compound	symmetry	theory	result
hexagonal yttrium orthoaluminate	-	DFT (r2SCAN)	volume of the unit cell 117.5 Å³; number of atoms in the cell 10
Pb$_{2}$Ga	I4/mmm, No. 139	MACE-MPA-0 (machine-learned potential)	volume of the unit cell (Z = 2) 165.8 Å³
Na$_{4}$PtIn	P6$_{3}$/mmc, No. 194	DFT (r2SCAN)	volume of the unit cell 344.5 Å³; number of atoms in the cell 12
Zr$_{2}$BTe	R$\bar{3}$m, No. 166	SOGGA	volume of the unit cell (hexagonal axes) 224.7 Å³; number of formula units Z 3
In$_{3}$O$_{4}$	Fd$\bar{3}$m, No. 227	DFT (PBEsol)	volume of the unit cell (56 atoms) 794.1 Å³; volume per atom 14.18 Å³
C16TeS2	P-1	r2SCAN+rVV10	volume of the unit cell 461.3 Å³; number of atoms in the cell 38; volume per atom 12.14 Å³
TaMo	Cmmm, No. 65	SevenNet-0 (machine-learned potential)	volume of the unit cell (4 atoms) 67.89 Å³; volume per atom 16.97 Å³
La$_{2}$Zn$_{3}$Ga	Fmmm, No. 69	DFT (r2SCAN)	volume of the unit cell (Z = 8) 1117 Å³
Mo2O6·H2O	P-1	r2SCAN+rVV10	volume of the unit cell 238.9 Å³; number of atoms in the cell 22
CuHg2AlS4	I-42m	hybrid DFT (HSE06)	volume of the unit cell (Z = 2) 353.3 Å³
gallium(III) phosphide (GaP)	-	DFT (PBE)	volume of the unit cell 166.7 Å³; number of formula units Z 4
tetradymite (Bi$_{2}$Te$_{2}$S)	R$\bar{3}$m, No. 166	rev-vdW-DF2	volume of the unit cell (hexagonal axes) 490.7 Å³; number of atoms in the cell 15